DFT results

crystal & symmetry & functional & luminous transmittance in daylight (10 nm film) [%] & plasmonic quality factor −ε$_{1}$/ε$_{2}$ at 633 nm & power reflection coefficient at 633 nm [%] & polarization contrast in reflectance at 633 nm [points] & average interband ε$_{2}$ from 800 to 2500 nm & ⟨σ$_{abs}$⟩/V over the 700–1350 nm band for a small sphere in H₂O [μm² per μm³] \\
\hline
hexagonal TiS & P$\bar{6}$m2 & r2SCAN & 25 & 0.00 & 48 & 8 & 23.3 & 3.9 \\